formula, symmetry, method, result
Sn1 Ti2, #194, DFT (PBE), cell volume V 110.2 Å³; number of formula units Z 2; volume per atom 18.36 Å³
P2 Ta1, #191, DFT-LDA, volume of the conventional unit cell 42.16 Å³; number of formula units Z 1
Ba12 O48 Sn1 Sr4 Ti15, #160, r2SCANh, "volume of the conventional unit cell (hexagonal axes, Z = 3) 3048 Å³"
As2 Ga1 Pd7, #139, r2SCAN meta-GGA, unit cell volume 317.4 Å³; number of formula units Z 2
C1 Na4 S6 Si1, #5, PET-OMat-S+D3(BJ) (machine-learned potential), cell volume (24 atoms) 503.3 Å³; volume per atom 20.97 Å³
SrErIO6, P-31c, r2SCAN meta-GGA, volume of the unit cell 272.9 Å³; number of formula units Z 2
O8 W2 Zr1, #5, r2SCAN+rVV10, unit cell volume (Z = 2) 279.4 Å³; volume per atom 12.70 Å³
Er2CdS4, Fd-3m, DFT (PBEsol), unit cell volume 1350 Å³; number of formula units Z 8; volume per atom 24.10 Å³
Cd5Se4Te, I-4m2, PET-MAD-S 1.6 (machine-learned potential), volume of the conventional unit cell 601.2 Å³; number of formula units Z 2
Pb4 S3 Se2 Sn1, #44, SCAN+rVV10, volume of the conventional unit cell 541.8 Å³; number of formula units Z 2; volume per atom 27.09 Å³
Pb3HgTe4, R3m, r2SCAN meta-GGA, cell volume (hexagonal axes) 1048 Å³; number of atoms in the cell 24
Cu3 In2 S10 Sc5, #156, r2SCAN+rVV10, unit cell volume (Z = 1) 393.2 Å³